Computed values

MgHfIrAl [F-43m]
functional: r²SCAN
mean phonon frequency ⟨ω⟩ for Mg atoms: 290 cm^-1
mean phonon frequency ⟨ω⟩ for Hf atoms: 141 cm^-1
mean phonon frequency ⟨ω⟩ for Ir atoms: 115 cm^-1
mean phonon frequency ⟨ω⟩ for Al atoms: 274 cm^-1

LaIr2GaSn [P4/nmm], 119Sn Mössbauer spectrum
functional: r²SCAN
Sn Mössbauer shift δ (w.r.t. CaSnO3 or SnO2): 1.51 mm/s
quadrupole splitting (QS) at the Sn site: 0.47 mm/s
EFG Vzz (Sn): -5.69 ×10²¹ V/m²
EFG asymmetry (Sn): 0.00

Cr2Ni3Rh3 [Pmmm]
functional: r²SCAN
imaginary part of the interband dielectric function at 3 eV: 18
imaginary part of the interband dielectric function at 5 eV: 5.2

SrIr2GaSn [P4/nmm]
functional: r²SCAN
EFG Vzz (Sr): -0.39 ×10²¹ V/m²
EFG asymmetry (Sr): 0.00
Sr quadrupolar coupling constant CQ (absolute value): 2.91 MHz
Sr NQR frequency ν_NQR (highest line): 0.485 MHz
EFG Vzz (Ga): 2.06 ×10²¹ V/m²
EFG asymmetry (Ga): 0.00

Rb2TiF5 [Immm], (010) surface, 9.5 Å film
functional: r2SCAN+D3(BJ)-ATM
work function Φ: 2.51 eV

NiGaAl [F-43m]
functional: PBEsol+DMFT
maximum PM-phase persistent d-shell moment: 0.017 Bohr magnetons
instantaneous d-shell moment (maximum over sites): 0.942 Bohr magnetons
quasiparticle mass renormalisation: 1.077

LuZnGaO4 [P4122]
functional: HSE06
magnetization M: 0.00 Bohr magnetons per atom

NiPd2Pt3 [C2/c]
functional: r²SCAN
number of electrons in occupied 3d states per Ni atom: 8.6
centroid of the occupied Ni 3d PDOS (EF = 0): -2.48 eV
number of electrons in occupied 4d states per Pd atom: 9.3
centroid of the occupied Pd 4d PDOS (EF = 0): -2.95 eV
number of electrons in occupied 5d states per Pt atom: 9.0
centroid of the occupied Pt 5d PDOS (EF = 0): -3.32 eV

Mg3Nb6O11 [P-3m1]
functional: an optimally tuned hybrid (PBE-based, with a spin-orbit correction)
calculated lowest direct band gap minus fundamental band gap from the optimally tuned hybrid: 0.51 eV

K4Ac3PuO8 [R-3m]
functional: r2SCAN+U
formation energy relative to the convex hull: 15 meV/atom
theoretical density: 6.44 g/cm^3

cubic MgAu(110) with an orthorhombic Ru5Si3(110) overlayer
functional: r2SCAN+rVV10
work of separation: 2.74 J m⁻²
smallest cross-interface atomic separation: 2.53 Å
contact potential difference Φ(Ru5Si3) − Φ(MgAu): 0.68 eV

K2AlF5 [P4/mmm]
functional: HSE06
calculated lowest direct band-gap energy E_dir: 8.536 eV